First-principles data

ReNb7 (I4/mmm)
functional: r2SCAN meta-GGA
volume: 17.5 Å³/atom

BaMnSi2S6 (C2/c)
functional: r2SCAN meta-GGA
volume: 22.7 Å³/atom

VAu3Se4 (P-43m), +1.5% isotropic strain within the (110) plane
functional: PET-MAD-S 1.6 (machine-learned potential)
volume: 26.9 Å³/atom

FeCo2B (Pnma)
functional: PET-OMat-S (machine-learned potential)
volume: 9.5 Å³/atom

PtCoTi (P4/nmm)
functional: r2SCAN meta-GGA
volume: 14.4 Å³/atom

Ta2La2CaN6 (I4/mmm)
functional: r2SCAN meta-GGA
volume: 14.8 Å³/atom

GaCoHf4 (P4/mcc)
functional: SevenNet-0 (machine-learned potential)
volume: 19.0 Å³/atom

Nb4TiC4 (C2/m)
functional: r2SCAN meta-GGA
volume: 12.1 Å³/atom

Hf2GaRbO6 (P4/mmm), +3% isotropic strain within the (110) plane
functional: MACE-MPA-0+D3(BJ) (machine-learned potential)
volume: 15.2 Å³/atom

In7As2Sb5 (R3m)
functional: DFT (PBEsol)
volume: 32.8 Å³/atom

PtYBr (P-3m1)
functional: r2SCAN meta-GGA
volume: 27.4 Å³/atom

MnMgSe2 (P-4m2), pressurized to 6 GPa
functional: SevenNet-l3i5 (machine-learned potential)
remark: doubtful: it relaxed to a cell whose proportions differ from the given one's by over 8%
volume: 23.8 Å³/atom